Compound, Symmetry, System, Theory, Remark, Result
KCo2As2, I4/mmm, -, r2SCAN meta-GGA, -, λ_dip (reflectance) 520 nm; reflectance at the dip 32 %
Si(SO4)2, C2/m, -, r²SCAN+rVV10, -, Pugh's ratio B/G 1.81; speed of sound (longitudinal) 4.14 km/s; transverse elastic wave velocity v_t 2.33 km/s; v_m 2.59 km/s; Debye temperature θ_D 339 K; glass limit of κ_lat 0.95 W/m-K
Zr4CoPdP2, Pm, -, r2SCAN meta-GGA, "metallic, and in good metals electrons carry most of the heat", Pugh's ratio B/G 1.95; speed of sound (longitudinal) 6.03 km/s; transverse elastic wave velocity v_t 3.33 km/s; v_m 3.71 km/s; Debye temperature θ_D 426 K; glass limit of κ_lat 1.0 W/m-K
Ti2Ir2BiAs, Pm, "Ir vacancy defect (VIr), site 1a: 0.74 0 0.01", r²SCAN with HSE06 band edges, -, PL band width W(300 K) for hole capture by the 0 state 0.20 eV